First-principles data

compound & space group & functional & result \\
\hline
FeCuZn$_4$ & Cmmm & r²SCAN & field gradient Vzz (Fe) 2.51 ×10²¹ V/m²; field gradient's asymmetry (Fe) 0.30; field gradient Vzz (Cu) 2.67 ×10²¹ V/m²; field gradient's asymmetry (Cu) 0.27; quadrupole coupling size (Cu) 14.2 MHz; highest NQR line (Cu) 7.18 MHz \\
ordered SrMg$_{0.5}$Zn$_{0.5}$Au & Ibam & r²SCAN & field gradient Vzz (Sr) 1.79 ×10²¹ V/m²; field gradient's asymmetry (Sr) 0.15; quadrupole coupling size (Sr) 13.2 MHz; highest NQR line (Sr) 2.19 MHz; field gradient Vzz (Mg) -0.35 ×10²¹ V/m²; field gradient's asymmetry (Mg) 0.55 \\
tetragonal NbMnCaSrO6 & #119 & r2SCAN+U & field gradient Vzz (Nb) -5.30 ×10²¹ V/m²; field gradient's asymmetry (Nb) 0.00; quadrupole coupling size (Nb) 41.0 MHz; highest NQR line (Nb) 6.83 MHz \\
Mn$_4$ZnGeN$_2$ & P$\bar{6}$m2 & r²SCAN & field gradient Vzz (Zn) -5.87 ×10²¹ V/m²; field gradient's asymmetry (Zn) 0.00; quadrupole coupling size (Zn) 17.3 MHz; highest NQR line (Zn) 5.19 MHz; field gradient Vzz (Ge) -15.4 ×10²¹ V/m²; field gradient's asymmetry (Ge) 0.39 \\
BaCaPd2In2 & P-3m1 & r²SCAN & field gradient Vzz (Ba) -5.21 ×10²¹ V/m²; field gradient's asymmetry (Ba) 0.00; quadrupole coupling size (Ba) 29.7 MHz; highest NQR line (Ba) 14.9 MHz; field gradient Vzz (Ca) 2.57 ×10²¹ V/m²; field gradient's asymmetry (Ca) 0.00 \\
Fr$_2$ZnSe$_2$ & Ibam & r2SCAN+rVV10 & field gradient Vzz (Fr) -11.1 ×10²¹ V/m²; field gradient's asymmetry (Fr) 0.53; field gradient Vzz (Zn) -1.56 ×10²¹ V/m²; field gradient's asymmetry (Zn) 0.45; quadrupole coupling size (Zn) 4.61 MHz; highest NQR line (Zn) 1.33 MHz \\
Ag$_3$MnCl$_8$ & C2/m & r2SCAN+U+rVV10 & field gradient Vzz (Mn) 3.54 ×10²¹ V/m²; field gradient's asymmetry (Mn) 0.33; quadrupole coupling size (Mn) 28.2 MHz; highest NQR line (Mn) 8.29 MHz \\
Hf3NbC4 & Cmmm & r²SCAN & field gradient Vzz (Nb) 2.14 ×10²¹ V/m²; field gradient's asymmetry (Nb) 0.89; quadrupole coupling size (Nb) 16.5 MHz; highest NQR line (Nb) 2.57 MHz \\
LiTlSn$_2$Br$_6$ & R3 & r2SCAN+rVV10 & field gradient Vzz (Li) 0.00 ×10²¹ V/m²; field gradient Vzz (Tl) 1.28 ×10²¹ V/m²; field gradient's asymmetry (Tl) 0.00 \\
PON & P3$_2$ & r²SCAN & field gradient Vzz (N) 6.49 ×10²¹ V/m²; field gradient's asymmetry (N) 0.31; quadrupole coupling size (N) 3.21 MHz; highest NQR line (N) 2.66 MHz \\
Rb2Cd(CO3)2 & R-3m & r²SCAN & field gradient Vzz (Rb) 4.93 ×10²¹ V/m²; field gradient's asymmetry (Rb) 0.00; quadrupole coupling size (Rb) 15.9 MHz; highest NQR line (Rb) 7.96 MHz; field gradient Vzz (Cd) 3.09 ×10²¹ V/m²; field gradient's asymmetry (Cd) 0.00 \\
TlV$_5$S$_8$ & Cm & r²SCAN & field gradient Vzz (Tl) -5.58 ×10²¹ V/m²; field gradient's asymmetry (Tl) 0.53 \\